| formula | space group | case | observed | method | remark | result |
|---|---|---|---|---|---|---|
| Pb2Sn2HgSe5 | Cm | - | - | GGA-PBEsol | doubtful: the gap is so narrow that the bands may be inverted | hole effective mass (harmonic mean over directions) 0.275 mₑ |
| Hf2TiZrN4 | P2/m | - | - | TM | - | E_form -1.85 eV atom⁻¹ |
| ZnMnSi2O6 | C2/c | at 600 K | - | r2SCAN+U | - | force from third-order IFCs as % of that from second-order IFCs at classical thermal displacements 20; percent 4-phonon contribution to τ⁻¹ of heat-carrying phonons 15; coherence contribution to lattice thermal conductivity in percent 26 |
| KPd2S3 | R-3m | - | - | r²SCAN | - | average volume per atom 22.9 Å³ per atom |
| C2H6BiN9OS | P-1 | conduction electrons | - | HSE06 + SOC | - | maximum S²σ/τ at 300 K 7.2 ×10¹⁰ W/(m K² s); maximum S²σ/τ at 600 K 6.8 ×10¹⁰ W/(m K² s); maximum S²σ/τ at 900 K 6.3 ×10¹⁰ W/(m K² s) |
| cobalt monoboride | Pnma | - | - | r²SCAN | - | thermal expansion coefficient along the a axis at 300 K 12.0 10⁻⁶/K; thermal expansion coefficient along the b axis at 300 K 2.0 10⁻⁶/K; c-axis CTE at 300 K 8.5 10⁻⁶/K |
| R3c BiAlO3(11-20) on P-4m2 Ga2AsP(112) [zincblende (110)] | - | - | - | r2SCAN+rVV10 with HSE06 band edges | - | barrier height for holes going from the film to the substrate -2.36 eV |
| EuPt2 | Fd-3m | - | - | r²SCAN | - | principal EFG component Vzz at the Eu site 0.00 ×10²¹ V/m² |
| Ba3GeO5 | P-43m | - | - | r²SCAN | signs depend on the cell's orientation | Pockels coefficient r41 -5.55 pm/V |
| Mn0.25Mg0.75Se | F-43m | configurationally random alloy | - | r2SCAN+rVV10 | - | mean abs. μ_spin in Mn spheres 4.29 μB |
| Ca4Ti3O10 | Pbca | - | - | HSE | - | theoretical smallest direct gap 4.10 eV; theoretical density 3.90 g/cm3; energy above the lowest-energy combination of other phases 17 meV/atom |
| CuGaOS | P2_1/c | Fe on the Cu site, in the growth that favours it most | - | r2SCAN with HSE06 band edges | - | defect formation energy at the valence band maximum (q = +1) 0.35 eV; defect formation energy at the valence band maximum (q = 0) 1.41 eV |
| NaCuZnF6 | P-31c | - | - | r²SCAN | - | effective density of states for holes at T = 300 K 7.7e+20 cm^-3; energy offset ΔE to the next same-spin valence band 0.00 eV; energy separation between the spin-up and spin-down valence-band maxima 0.06 eV |
| Ge7Si7C2 | P1 | In on the Si site (site 2 of 7), 1 in 14 | - | MS2 | - | theoretical HOMO-LUMO gap 0.000 eV |
| Ba5Ta2O10 | Cmc2_1 | - | - | r²SCAN | - | refractive index na (E ∥ a) 1.958; index of refraction for b-polarized light 1.977; index of refraction for c-polarized light 2.016 |
| Zn2Hg2SSe3 | P3m1 | - | - | PET-MAD-S 1.6 (machine-learned potential) | - | E_form -0.54 eV atom⁻¹ |
| La3ScSb2 | Immm | - | - | r2SCAN+rVV10 | - | magnitude of the spin contribution to the scandium magnetic moment in the presence of SOC 0.69 μB; total spin magnetic moment with spin-orbit coupling 3.07 μB per formula unit |
| La2YAl3 | Cmmm | - | - | r²SCAN | - | density of electronic states at εF 0.33 per eV per atom |
| Sr2Mg3Pd2 | C2/m | - | - | r²SCAN | - | phonon energy at 50% accumulation of the 77 K electrical resistivity 9.3 meV |
| dilithium naphthalenedicarboxylate | P2_1/c | positive charge carriers (holes) | - | HSE06 + SOC | - | thermopower S with 1e+18 carriers/cm³ at 600 K 748 uV/K; thermopower S with 1e+19 carriers/cm³ at 600 K 549 uV/K; thermopower S with 1e+20 carriers/cm³ at 600 K 350 uV/K; thermopower S with 1e+21 carriers/cm³ at 600 K 147 uV/K |
| BaPtZnSn2 | P4/nmm | (112) surface, top layer Pt, then Sn | - | r²SCAN | - | isotropic part of the surface stress tensor (positive for tension) 0.4 N/m |
| ScFePH | P4/nmm | - | - | r²SCAN | - | ratio of absorption cross-section to particle volume for a small sphere suspended in water at wavelengths of 400 to 700 nm 19 μm²/μm³; ratio of absorption cross-section to particle volume for a small sphere suspended in water at wavelengths of 700 to 1350 nm 4.9 μm²/μm³ |
| CsNi2S3 | P-3m1 | - | - | r²SCAN | - | average Bader volume of Cs 37.0 Å^3; average Bader volume of Ni 11.8 Å^3; average Bader volume of S 24.6 Å^3 |
| stannite Cu2HgGeS4 | I-42m | - | density = 5.53 g/cm³ (stannite, 300 K, X-ray) | r²SCAN | - | theoretical density 5.52 g/cm3; energy above the lowest-energy combination of other phases -1 meV/atom; cohesive energy per atom 3.37 eV atom⁻¹ |